hafnon (hafnium silicate), defect pair of a H interstitial and a Si-on-Hf antisite defect / HSE06 (remark: some electrons of Si_Hf–H_i(-3) may be the host's own) / net spin magnetic moment m<sub>s</sub> at defect charge -3 0 Bohr magnetons
cubic YScRhPd (F-43m) / r2SCAN / ħω_p 5.75 eV / v<sub>F</sub>,rms 6.63 ×10⁵ m/s / resistivity–mean free path product (ρλ) 10.2 ×10⁻¹⁶ Ω m²
trigonal Sc<sub>3</sub>SeBr<sub>7</sub> (P3m1) / r2SCAN / r2SCAN-calculated gap in the absence of spin-orbit effects 2.66 eV
orthorhombic TaPtS<sub>5</sub> (Cmcm) / r2SCAN+rVV10 / N(E<sub>F</sub>) with SOC 0.19 per eV per atom / cohesion energy calculated with SO coupling 4.78 eV atom⁻¹
tetragonal WNi<sub>6</sub>Cu (P4/mmm) / r2SCAN / L* 85 / a* value 1 / yellowness (b*) 0.00 / chroma in the CIE L*a*b* colour space 1
monoclinic C<sub>6</sub>H<sub>6</sub>CuN<sub>8</sub>O<sub>4</sub> (P2<sub>1</sub>/c) / r2SCAN+rVV10 / energy above the convex hull 303 meV per atom / cohesive energy of the solid 4.77 eV atom⁻¹ / theoretical density 2.14 g/cc
silver (Ag), (110) surface, terminated by a half layer of Ag, with Ag beneath / r2SCAN / work function φ 4.14 eV [measured: work function 4.5 eV (single crystal, (110) face)]
hexagonal BaTiS3 (P63/mmc) / r2SCAN / ratio of absorption cross-section to particle volume for a small sphere suspended in water at wavelengths of 400 to 700 nm 11 μm²/μm³ / ratio of absorption cross-section to particle volume for a small sphere suspended in water at wavelengths of 700 to 1350 nm 4.0 μm²/μm³
AlGaTeSe4 (I-4) / PBEsol+D3(BJ) / ΔH<sub>f</sub> -0.50 eV atom⁻¹
orthorhombic TiRhPdCu (Pmmm) / r2SCAN / Drude plasma frequency in the a direction 2.4 eV / ω<sub>p</sub> (E ∥ b) 2.7 eV / plasma frequency ω<sub>p</sub> along c 3.1 eV
Ru3Si (P4/mmm) / r2SCAN / G-modulus 183 GPa / E 458 GPa
Ba6Bi2AsP (P21/c) / r2SCAN + spin-orbit coupling / spin-orbit-induced spin splitting in the valence band 0.00 meV / α (VB spin splitting) 0.00 eV Å / CB spin splitting 0.00 meV / conduction-band spin-splitting coefficient α 0.00 eV Å
Co<sub>2</sub>PtAl<sub>3</sub>, slab cut parallel to the (110) plane, about 8 Å thick (on the ordered crystal's own axes), with Ru for the outermost Al / HISS (remark: doubtful) / work function φ 4.92 eV
orthorhombic HfSnO<sub>4</sub> (Pmmm) / r2SCAN / theoretical energy gap 2.29 eV
rhombohedral Y<sub>8</sub>GeAs<sub>3</sub>Te<sub>4</sub> (R-3m) / r2SCAN+rVV10 / interband ε<sub>2</sub> averaged over 800–2500 nm 2.0
rhombohedral SrRh<sub>2</sub>IrGa<sub>4</sub> (R-3m) / r2SCAN / reflectivity (450 nm) 39 % / reflectivity (550 nm) 52 % / reflectivity (633 nm) 50 % / reflectivity (650 nm) 50 %
Hf2ScN (P63/mmc), +3% biaxial strain in the (10-10) plane / AM05 / DOS within ~0.2 eV of E<sub>F</sub> 1.116 states/eV per atom
monoclinic Y<sub>7</sub>ScO<sub>12</sub> (C2/c), Sc_Y–Y_Sc double antisite, charge: 0 / r2SCAN / total energy change on exchanging the positions of two nearby atoms 0.03 eV
tetragonal ordered Cd<sub>0.25</sub>Zn<sub>0.75</sub>Se (P-4m2), hole-type charge carriers / r2SCAN + spin-orbit coupling / S (900 K, doping 1e+18 cm⁻³) 670 μV/K / S (900 K, doping 1e+19 cm⁻³) 472 μV/K / S (900 K, doping 1e+20 cm⁻³) 280 μV/K / S (900 K, doping 1e+21 cm⁻³) 118 μV/K
Nb<sub>2</sub>CP MAX phase / r2SCAN / mean onsite force constant of the niobium atoms 246 N/m / mean onsite force constant of the carbon atoms 224 N/m / mean onsite force constant of the phosphorus atoms 201 N/m
monoclinic calcium metaphosphate (CaP<sub>2</sub>O<sub>6</sub>) (Cc), C at the O position, site 4a at 0.11 0.1 0.54 / r2SCAN with HSE06 band edges / E(+1/+2) - E<sub>VBM</sub> 1.49 eV / E<sub>CBM</sub> - E(+1/+2) 6.20 eV / E(0/+1) - E<sub>VBM</sub> 3.64 eV / donor ionization energy (0/+1) 4.05 eV / acceptor ionization energy (-1/0) 3.97 eV / E<sub>CBM</sub> - E(-1/0) 3.72 eV
tetragonal MgTi<sub>2</sub>O<sub>4</sub> (I4<sub>1</sub>/a) / r2SCAN+U / upper limit of the phonon spectrum 713 cm⁻¹ / highest zone-centre LO frequency 713 cm⁻¹ / arithmetic mean of the phonon frequencies 383 cm⁻¹ / Debye temp. (from avg. phonon frequency) 734 K / maximum phonon gap 8 cm⁻¹ / phonon zero-point energy E<sub>ZP</sub> 71.2 meV per atom
monoclinic C<sub>10</sub>H<sub>10</sub>CdCl<sub>2</sub>N<sub>2</sub> (P2<sub>1</sub>/c) / r2SCAN+rVV10 / conduction-band effective mass along a 2.6 m_e / electron effective mass along the b axis 5.4 m_e / effective electron mass along c* 40 m_e
tetragonal CePt<sub>2</sub>B<sub>2</sub>C (I4/mmm) / r2SCAN+rVV10 / magnetic moment per atom 0.00 μB per atom
YSi2NbO8 (I-4m2) / PBEsol (remark: without LO-TO splitting) / highest phonon wavenumber at q = 0 (without LO–TO splitting) 1049 cm⁻¹
monoclinic Ti<sub>6</sub>C<sub>3</sub>N<sub>2</sub> (C2/m), -3% biaxial strain in the (010) plane / r2SCAN / unit-cell parameter a 5.124 Å / b-axis lattice constant 9.271 Å / c 5.088 Å / theoretical density 5.124 g/cc / mean distance to the closest neighbouring atom 2.041 Å / shortest bond length from C to its first coordination sphere 2.001 Å
hexagonal CaGaGe (P6<sub>3</sub>/mmc), electrons in the conduction band / r2SCAN + spin-orbit coupling (remark: The undoped crystal's own electrons and holes change the coefficient by 10 μV/K or more up to 10²¹ per cm³ at 300 K, up to 10²¹ at 600 K and up to 10²¹ at 900 K, and the second set's often at heavier doping and lower temperature too. Those values hang on the overlap, and on giving electrons and holes the same relaxation time. r2SCAN can close a real gap. HSE06 gives these bands no gap) / highest power factor normalised by the relaxation time at 600 K 13 ×10¹⁰ W/(m K² s) / highest power factor normalised by the relaxation time at 900 K 23 ×10¹⁰ W/(m K² s)
SrGa2As2 (P2/m), O on As's site, site 2n at 0.26 0.5 0.53, in the growth that favours it most / r2SCAN with HSE06 band edges (remark: further charges may be stable) / charge-state +1 formation energy (E<sub>F</sub> at the VB maximum) 1.95 eV / charge-state 0 formation energy (E<sub>F</sub> at the VB maximum) 2.13 eV / charge-state -1 formation energy (E<sub>F</sub> at the VB maximum) 2.54 eV / charge-state -3 formation energy (E<sub>F</sub> at the VB maximum) 3.49 eV
rhombohedral Sc<sub>4</sub>Ru<sub>3</sub>Sn (R-3m) / r2SCAN / bulk modulus B<sub>0</sub> 132 GPa
tetragonal GaTiTaO<sub>6</sub> (P4<sub>2</sub>nm) / HSE06 / theoretical smallest direct gap 3.56 eV / theoretical energy gap including spin-orbit interaction 3.56 eV / theoretical density 6.84 g/cc / energy above the convex hull of competing phases 34 meV per atom
VSe (P63/mmc) / r2SCAN / temperature derivative of thermal pressure in the a direction at 300 K 2.6 MPa/K / ∂P<sub>b</sub>/∂T at constant strain at 300 K 2.6 MPa/K / thermal pressure slope ∂P<sub>th</sub>/∂T along c at 300 K 3.1 MPa/K
Hf2SnPtTe8 (P3m1) / rVV10 (remark: without LO-TO splitting) / highest phonon wavenumber at q = 0 (without LO–TO splitting) 170 cm⁻¹